Computed values

Task: estimate the r2SCAN result for the (011) surface of CaPtZn2 (space group Pnma) (remark: on (011), C next to Ca, H to Ca and Pt).
Answer: r2SCAN activation energy for dissociation of adsorbed CH₄ 1.50 eV, activation barrier Ea for dissociative adsorption of CH₄(g) calculated with the r2SCAN functional 1.321 eV and transition-state (TS) energy for CH₄ splitting at the r2SCAN level 1.32 eV

Q: What does r2SCAN give for Sr2PtSn (space group P21/m)?
A: The ħω_p (intraband, unscreened) is 1.95 eV, the lowest of the three principal unscreened plasma energies is 0.88 eV, the lowest plasmon energy is 10.40 eV, the solar absorptance of an opaque sample is 55 %, the luminous transmittance of a 10 nm thick film is 45 % and the spectral width of the indefinite-permittivity range is 0.00 eV.